First-principles data

r²SCAN run on KPuP2S7 (P21/c, no. 14) finished: average K Bader charge = 0.86 e, average Pu Bader charge = 1.88 e, average P Bader charge = 1.64 e, average S Bader charge = -0.86 e
r²SCAN+U+rVV10 run on C12H14MnN4O14 (P-1, no. 2) finished: average Mn Bader charge = 1.66 e, average C Bader charge = 0.52 e, average O Bader charge = -0.95 e, average N Bader charge = -0.16 e, average H Bader charge = 0.43 e
r²SCAN run on Y3O2N (Pnma, no. 62) finished: average Y Bader charge = 1.76 e, average O Bader charge = -1.59 e, average N Bader charge = -2.10 e
r²SCAN+rVV10 run on LuTa6Cl18 (R-3, no. 148) finished: average Lu Bader charge = 2.15 e, average Ta Bader charge = 1.51 e, average Cl Bader charge = -0.62 e
r²SCAN run on MgSbF5 (P21/c, no. 14) finished: average Mg Bader charge = 1.80 e, average Sb Bader charge = 2.28 e, average F Bader charge = -0.82 e
r²SCAN+rVV10 run on neodymium diantimonide (Cmce, no. 64) finished: average Nd Bader charge = 1.52 e, average Sb Bader charge = -0.76 e
r²SCAN+U run on strontium nickelate (P63mc, no. 186) finished: average Sr Bader charge = 1.67 e, average Ni Bader charge = 1.48 e, average O Bader charge = -1.05 e
r²SCAN run on BaPt4Ge4 (I4/m, no. 87) finished: average Ba Bader charge = 1.42 e, average Pt Bader charge = -0.90 e, average Ge Bader charge = 0.55 e
r²SCAN+rVV10 run on BaAgP (I41md, no. 109) finished: average Ba Bader charge = 1.33 e, average Ag Bader charge = -0.16 e, average P Bader charge = -1.17 e
r²SCAN run on HfTi3Bi2 (C2/m, no. 12) finished: average Hf Bader charge = 0.87 e, average Ti Bader charge = 0.59 e, average Bi Bader charge = -1.31 e
r²SCAN run on PbHg3F8 (Pm-3m) finished: average Pb Bader charge = 1.65 e, average Hg Bader charge = 1.36 e, average F Bader charge = -0.72 e
r²SCAN+rVV10 run on C12H21NO2 (Cc) finished: average C Bader charge = 0.17 e, average H Bader charge = 0.08 e, average O Bader charge = -1.19 e, average N Bader charge = -1.32 e
r²SCAN run on Na3Hg2F8 (C2/m, no. 12) finished: average Na Bader charge = 0.90 e, average Hg Bader charge = 1.45 e, average F Bader charge = -0.70 e
r²SCAN+rVV10 run on (C6H10N2)(ClO4)2 (P-1, no. 2) finished: average C Bader charge = 0.09 e, average H Bader charge = 0.36 e, average O Bader charge = -1.06 e, average N Bader charge = -1.17 e, average Cl Bader charge = 3.34 e
r²SCAN+rVV10 run on silver gallium telluride (R3m, no. 160) finished: average Ag Bader charge = 0.10 e, average Ga Bader charge = 0.66 e, average Te Bader charge = -0.38 e
r²SCAN+rVV10 run on SbH3SO4F6 (P-1, no. 2) finished: average Sb Bader charge = 3.41 e, average H Bader charge = 0.70 e, average S Bader charge = 4.05 e, average O Bader charge = -1.32 e, average F Bader charge = -0.71 e
r²SCAN+rVV10 run on C2H8N6NiS2 (P21/c, no. 14) finished: average Ni Bader charge = 0.71 e, average C Bader charge = 1.13 e, average N Bader charge = -1.00 e, average H Bader charge = 0.45 e, average S Bader charge = -0.29 e
r²SCAN run on La5Cu2Sn (I4/mcm, no. 140) finished: average La Bader charge = 0.97 e, average Cu Bader charge = -1.44 e, average Sn Bader charge = -1.97 e
r²SCAN run on Ca2Mg(BO3)2 (R-3m) finished: average Ca Bader charge = 1.63 e, average Mg Bader charge = 1.77 e, average B Bader charge = 2.40 e, average O Bader charge = -1.64 e
r²SCAN run on La2Pt6AlSi (Pmmn, no. 59) finished: average La Bader charge = 1.76 e, average Pt Bader charge = -1.12 e, average Al Bader charge = 2.01 e, average Si Bader charge = 1.22 e
r²SCAN run on La3AgIn12 (P4/mmm, no. 123) finished: average La Bader charge = 1.24 e, average Ag Bader charge = -0.27 e, average In Bader charge = -0.29 e
r²SCAN+rVV10 run on LaZr4Se8 (R-3m, no. 166) finished: average La Bader charge = 1.79 e, average Zr Bader charge = 1.89 e, average Se Bader charge = -1.17 e
r²SCAN run on Ba2Au7Sn (P-4m2, no. 115) finished: average Ba Bader charge = 1.41 e, average Au Bader charge = -0.48 e, average Sn Bader charge = 0.51 e
r²SCAN run on TlMgRuF6 (Cm, no. 8) finished: average Tl Bader charge = 0.90 e, average Mg Bader charge = 1.80 e, average Ru Bader charge = 1.82 e, average F Bader charge = -0.75 e
r²SCAN+rVV10 run on Sr3GeAs4 (Pnma, no. 62) finished: average Sr Bader charge = 1.42 e, average Ge Bader charge = 0.35 e, average As Bader charge = -1.16 e
r²SCAN run on BaPd12Si6 (R-3m, no. 166) finished: average Ba Bader charge = 1.40 e, average Pd Bader charge = -0.51 e, average Si Bader charge = 0.79 e
r²SCAN run on SrAg5Ga2 (Immm, no. 71) finished: average Sr Bader charge = 1.40 e, average Ag Bader charge = -0.29 e, average Ga Bader charge = 0.01 e
r²SCAN run on Y5Ag4Au (P4/mmm, no. 123) finished: average Y Bader charge = 1.62 e, average Ag Bader charge = -1.56 e, average Au Bader charge = -1.85 e
r²SCAN+rVV10 run on Cs4V2O3S4 (Pnma, no. 62) finished: average Cs Bader charge = 0.83 e, average V Bader charge = 1.93 e, average O Bader charge = -1.04 e, average S Bader charge = -1.02 e
r²SCAN run on CaCdPb (P-62m, no. 189) finished: average Ca Bader charge = 1.38 e, average Cd Bader charge = -0.14 e, average Pb Bader charge = -1.24 e
r²SCAN run on Lu5As2O10Cl (C2/m, no. 12) finished: average Lu Bader charge = 2.23 e, average As Bader charge = 1.74 e, average O Bader charge = -1.38 e, average Cl Bader charge = -0.79 e
r²SCAN run on Pd7Pt2In3 (Fmmm, no. 69) finished: average Pd Bader charge = -0.23 e, average Pt Bader charge = -0.52 e, average In Bader charge = 0.89 e